Calculations on monoclinic BiAl(BO3)2 (C2, No. 5) with r2SCAN meta-GGA yield a maximum thickness-extensional electromechanical coupling k_t² of 26.1 %, an e33,max of 1.22 C/m², a highest e31,f of a substrate-clamped film of 0.96 C/m², a (e31,f²/ε)_max of 13.0 GPa, a k²_max (thickness-shear mode) of 26.4 % and a clamped-film sensing figure of merit of 13.65 GV/m. With r2SCAN meta-GGA, we obtain for Si2C5 (Pna21) a maximum thickness-extensional electromechanical coupling k_t² of 6.2 %, a largest d33 over all crystal orientations of 11.8 pC/N, an e33,max of 1.37 C/m², a highest e31,f of a substrate-clamped film of 1.28 C/m², a highest longitudinal piezoelectric g constant of 64.0 mV m/N and a (e31,f²/ε)_max of 7.6 GPa.